Simulation summary

Task: estimate the DFT (r2SCAN) result for orthorhombic CrMo2Ta3 (Cmmm, #65).
Answer: net magnetic moment 0.00 μB/formula unit

Q: What does DFT (r2SCAN) give for Sc2ZrMo2C5 (R3m)?
A: The total magnetic moment per formula unit is 0.00 μB.

Q: What does DFT (r2SCAN) give for orthorhombic GaZr2Si2Sb (Cmcm, #63)?
A: The total spin moment per formula unit is 0.00 μB.

Q: What does DFT (r2SCAN) give for LiAuBi (F-43m)?
A: The total spin moment is 0.00 μB per formula unit.

Q: What does DFT (r2SCAN) give for monoclinic AuGeN (C2/m, #12)?
A: The total spin moment is 0.00 μB/formula unit.

Q: What does DFT (r2SCAN) give for spinel In5CuS8?
A: The total magnetic moment per formula unit is 0.00 μB.

Task: estimate the r2SCAN+U result for BiCrO4 (I41md).
Answer: total magnetic moment per formula unit 0.00 μB

Task: estimate the DFT (r2SCAN) result for monoclinic CrBiCs5O3 (P2_1/m, #11).
Answer: total spin moment per formula unit 0.00 μB